r2SCANh predicts that NaLiGeF6 (P321, trigonal) has a unit cell volume (Z = 3) of 314.6 Å³ and a volume per atom of 11.65 Å³.